DFT results

DFT-r2SCAN run on Zr2NiRu (space group P4/mmm) finished: elastic constant (C11) = 272 GPa, elastic constant (C12) = 106 GPa, elastic constant (C13) = 114 GPa, elastic constant (C33) = 244 GPa, elastic constant (C44) = 57.5 GPa, elastic constant (C66) = 55.7 GPa
DFT-r2SCAN run on Y₃RhSi₃ (space group C2/m) finished: elastic constant (C46) = 0.6 GPa
DFT-r2SCAN run on CeAuAl (space group Pnma) finished: elastic constant (C44) = 45.0 GPa, elastic constant (C55) = 29.1 GPa, elastic constant (C66) = 26.8 GPa
DFT-r2SCAN run on ordered YPd₂In₀.₅Ga₁.₅ (space group P-4m2) (remark: elastically unstable) finished: elastic constant (C11) = 107 GPa, elastic constant (C12) = 120 GPa, elastic constant (C13) = 105 GPa, elastic constant (C33) = 158 GPa, elastic constant (C44) = 42.4 GPa, elastic constant (C66) = 43.3 GPa
DFT-r2SCAN run on ScRh₂Si (space group Cmcm) finished: elastic constant (C44) = 71.9 GPa, elastic constant (C55) = 79.6 GPa, elastic constant (C66) = 93.3 GPa
r2SCAN+rVV10 run on Ca₃Ag₂Zn₂Sb₄ (space group P-3m1) finished: elastic constant (C11) = 112 GPa, elastic constant (C12) = 51.2 GPa, elastic constant (C13) = 25.9 GPa, elastic constant (C33) = 67.1 GPa, elastic constant (C44) = 20.1 GPa, elastic constant (C14) = -2.4 GPa
DFT-r2SCAN run on YAlO₂S (space group P4mm) finished: elastic constant (C11) = 254 GPa, elastic constant (C12) = 113 GPa, elastic constant (C13) = 64.9 GPa, elastic constant (C33) = 189 GPa, elastic constant (C44) = 52.0 GPa, elastic constant (C66) = 132 GPa
r2SCAN+rVV10 run on SrSbS₂F (space group P-1) finished: elastic constant (C11) = 91.9 GPa, elastic constant (C12) = 12.2 GPa, elastic constant (C13) = 20.8 GPa, elastic constant (C22) = 71.3 GPa, elastic constant (C23) = 19.0 GPa, elastic constant (C33) = 43.8 GPa
r2SCAN+U run on SrNi₂(PO₄)₂ (space group R-3) finished: elastic constant (C15) = 1.5 GPa
DFT-r2SCAN run on Zr₃Mo (space group P4/mmm) (remark: elastically unstable) finished: elastic constant (C11) = 189 GPa, elastic constant (C12) = 76.7 GPa, elastic constant (C13) = 81.3 GPa, elastic constant (C33) = 142 GPa, elastic constant (C44) = -9.0 GPa, elastic constant (C66) = 23.7 GPa
DFT-r2SCAN run on Pd₆Au₅Sb (space group Immm) finished: elastic constant (C44) = 78.3 GPa, elastic constant (C55) = 32.4 GPa, elastic constant (C66) = 59.2 GPa
DFT-r2SCAN run on ZnInF₄ (space group P1) finished: elastic constant (C24) = -0.3 GPa, elastic constant (C25) = -12.4 GPa, elastic constant (C26) = 7.6 GPa, elastic constant (C34) = 5.2 GPa, elastic constant (C35) = -23.3 GPa, elastic constant (C36) = -1.1 GPa
DFT-r2SCAN run on ordered Ga₀.₁₂₅Al₀.₈₇₅N (space group Cm) finished: elastic constant (C11) = 391 GPa, elastic constant (C12) = 103 GPa, elastic constant (C13) = 103 GPa, elastic constant (C22) = 401 GPa, elastic constant (C23) = 138 GPa, elastic constant (C33) = 402 GPa
r2SCAN+U run on V4O5(PO4)2 (space group P1) finished: elastic constant (C11) = 169 GPa, elastic constant (C12) = 75.9 GPa, elastic constant (C13) = 64.4 GPa, elastic constant (C22) = 225 GPa, elastic constant (C23) = 69.7 GPa, elastic constant (C33) = 267 GPa
DFT-r2SCAN run on Nd₂AlO₃N (space group I4mm) finished: elastic constant (C11) = 334 GPa, elastic constant (C12) = 106 GPa, elastic constant (C13) = 136 GPa, elastic constant (C33) = 302 GPa, elastic constant (C44) = 132 GPa, elastic constant (C66) = 136 GPa
DFT-r2SCAN run on ZnScAlS₄ (space group Imma) finished: elastic constant (C44) = 55.6 GPa, elastic constant (C55) = 49.7 GPa, elastic constant (C66) = 25.9 GPa